Crystal  Space group  Functional  Result
monoclinic Na3Gd(BO3)2  P21/c, monoclinic  r2SCAN  rms displacement along one axis at 298 K (Na) 0.125 Å; rms displacement along one axis at 298 K (Gd) 0.074 Å; rms displacement along one axis at 298 K (B) 0.088 Å; rms displacement along one axis at 298 K (O) 0.110 Å
Na2Ni3(PO4)2(OH)2  C2/m  HSE06  sizes of the largest moments within atomic spheres (Ni) 1.71 μB